Simulation summary

r2SCAN+U+rVV10 predicts that a (110)-oriented Cu2HgO4 surface (I4_1/a, no. 88) has a γ_surf of 1.30 J/m2.